[r²SCAN+U+rVV10] InCrSnF6 [P3m1]: 11 component of the elastic stiffness tensor in Voigt notation = 63.4 GPa, 12 component of the elastic stiffness tensor in Voigt notation = 38.6 GPa, 13 component of the elastic stiffness tensor in Voigt notation = 13.1 GPa, 33 component of the elastic stiffness tensor in Voigt notation = 20.0 GPa, 44 component of the elastic stiffness tensor in Voigt notation = 16.4 GPa, 14 component of the elastic stiffness tensor in Voigt notation = 2.0 GPa
[r²SCAN+U] monoclinic Ce2 O7 Si2 [P2₁/c, no. 14]: 46 component of the elastic stiffness tensor in Voigt notation = 7.5 GPa
[r²SCAN] Pd2InAl [P4/mmm]: 11 component of the elastic stiffness tensor in Voigt notation = 193 GPa, 12 component of the elastic stiffness tensor in Voigt notation = 127 GPa, 13 component of the elastic stiffness tensor in Voigt notation = 122 GPa, 33 component of the elastic stiffness tensor in Voigt notation = 184 GPa, 44 component of the elastic stiffness tensor in Voigt notation = 60.0 GPa, 66 component of the elastic stiffness tensor in Voigt notation = 59.2 GPa
[r²SCAN] rhombohedral Hf2 In1 N1 [R3̄m, no. 166]: 11 component of the elastic stiffness tensor in Voigt notation = 287 GPa, 12 component of the elastic stiffness tensor in Voigt notation = 66.9 GPa, 13 component of the elastic stiffness tensor in Voigt notation = 103 GPa, 33 component of the elastic stiffness tensor in Voigt notation = 250 GPa, 44 component of the elastic stiffness tensor in Voigt notation = 76.1 GPa, 14 component of the elastic stiffness tensor in Voigt notation = 24.5 GPa
[r²SCAN] rhombohedral Cu1 N1 O3 [R3̄c, no. 167]: 11 component of the elastic stiffness tensor in Voigt notation = 130 GPa, 12 component of the elastic stiffness tensor in Voigt notation = 80.6 GPa, 13 component of the elastic stiffness tensor in Voigt notation = 52.8 GPa, 33 component of the elastic stiffness tensor in Voigt notation = 93.2 GPa, 44 component of the elastic stiffness tensor in Voigt notation = 15.6 GPa, 14 component of the elastic stiffness tensor in Voigt notation = -2.4 GPa
[r²SCAN] Y12Fe6Ga [Im-3]: 11 component of the elastic stiffness tensor in Voigt notation = 85.1 GPa, 12 component of the elastic stiffness tensor in Voigt notation = 38.5 GPa, 44 component of the elastic stiffness tensor in Voigt notation = 30.0 GPa
[r²SCAN+U] monoclinic Ba1 F7 Fe1 Mn1 [P2₁/c, no. 14]: 11 component of the elastic stiffness tensor in Voigt notation = 77.4 GPa, 12 component of the elastic stiffness tensor in Voigt notation = 43.1 GPa, 13 component of the elastic stiffness tensor in Voigt notation = 44.2 GPa, 22 component of the elastic stiffness tensor in Voigt notation = 122 GPa, 23 component of the elastic stiffness tensor in Voigt notation = 43.5 GPa, 33 component of the elastic stiffness tensor in Voigt notation = 79.0 GPa
[r²SCAN+U] Cu2FeScO4 [P-3m1]: 11 component of the elastic stiffness tensor in Voigt notation = 220 GPa, 12 component of the elastic stiffness tensor in Voigt notation = 78.7 GPa, 13 component of the elastic stiffness tensor in Voigt notation = 112 GPa, 33 component of the elastic stiffness tensor in Voigt notation = 421 GPa, 44 component of the elastic stiffness tensor in Voigt notation = 22.2 GPa, 14 component of the elastic stiffness tensor in Voigt notation = 1.3 GPa
[r²SCAN] monoclinic Ca2 O2 S2 Sn1 [C2/m, no. 12]: 46 component of the elastic stiffness tensor in Voigt notation = 10.2 GPa
[r²SCAN] monoclinic F8 Sc2 Zn1 [C2/m, no. 12]: 46 component of the elastic stiffness tensor in Voigt notation = 9.7 GPa
[r²SCAN+U] tetragonal Cs3 F7 Ni1 [P4/mbm, no. 127]: 11 component of the elastic stiffness tensor in Voigt notation = 32.0 GPa, 12 component of the elastic stiffness tensor in Voigt notation = 24.1 GPa, 13 component of the elastic stiffness tensor in Voigt notation = 20.6 GPa, 33 component of the elastic stiffness tensor in Voigt notation = 52.6 GPa, 44 component of the elastic stiffness tensor in Voigt notation = 15.6 GPa, 66 component of the elastic stiffness tensor in Voigt notation = 15.4 GPa
[r²SCAN+U] rhombohedral Ba1 F6 Mn1 [R3̄, no. 148]: 11 component of the elastic stiffness tensor in Voigt notation = 44.8 GPa, 12 component of the elastic stiffness tensor in Voigt notation = 17.7 GPa, 13 component of the elastic stiffness tensor in Voigt notation = 10.6 GPa, 33 component of the elastic stiffness tensor in Voigt notation = 50.7 GPa, 44 component of the elastic stiffness tensor in Voigt notation = 14.7 GPa, 14 component of the elastic stiffness tensor in Voigt notation = -3.4 GPa
[r²SCAN] orthorhombic Al3 Cu2 Hf1 Pd1 Zr2 [Amm2, no. 38]: 11 component of the elastic stiffness tensor in Voigt notation = 209 GPa, 12 component of the elastic stiffness tensor in Voigt notation = 108 GPa, 13 component of the elastic stiffness tensor in Voigt notation = 106 GPa, 22 component of the elastic stiffness tensor in Voigt notation = 229 GPa, 23 component of the elastic stiffness tensor in Voigt notation = 83.7 GPa, 33 component of the elastic stiffness tensor in Voigt notation = 227 GPa
[r²SCAN] Mg6InGa6 [Immm]: 44 component of the elastic stiffness tensor in Voigt notation = 17.0 GPa, 55 component of the elastic stiffness tensor in Voigt notation = 15.7 GPa, 66 component of the elastic stiffness tensor in Voigt notation = 11.3 GPa
[r²SCAN] orthorhombic Al2 Ni1 Sc1 [Cmcm, no. 63]: 44 component of the elastic stiffness tensor in Voigt notation = 82.5 GPa, 55 component of the elastic stiffness tensor in Voigt notation = 120 GPa, 66 component of the elastic stiffness tensor in Voigt notation = 66.8 GPa
[r²SCAN] hexagonal H3 N1 Na1 O3 P1 [P6₃, no. 173]: 11 component of the elastic stiffness tensor in Voigt notation = 103 GPa, 12 component of the elastic stiffness tensor in Voigt notation = 34.5 GPa, 13 component of the elastic stiffness tensor in Voigt notation = 26.7 GPa, 33 component of the elastic stiffness tensor in Voigt notation = 47.2 GPa, 44 component of the elastic stiffness tensor in Voigt notation = 32.0 GPa